Computed values

With PET-OMAD-S (machine-learned potential), we obtain for SrPd2P2 (I4/mmm) a unit cell volume of 171.5 Å³ and a number of formula units Z of 2.